First-principles data

NaYNiGa3 in I-4m2
functional: DFT-r2SCAN
cell volume V (24 atoms): 482.9 Å³

SnHgSe$_{2}$ in R$\bar{3}$m, no. 166
functional: r2SCAN+rVV10
volume of the conventional unit cell (hexagonal axes, Z = 3): 332.3 Å³

MgB in R$\bar{3}$m, no. 166
functional: DFT-r2SCAN
unit cell volume (hexagonal axes): 151.4 Å³
number of formula units Z: 6

Al$_{3}$Pt$_{2}$ in P$\bar{3}$m1, no. 164
functional: DFT (LDA)
conventional cell volume (Z = 1): 77.66 Å³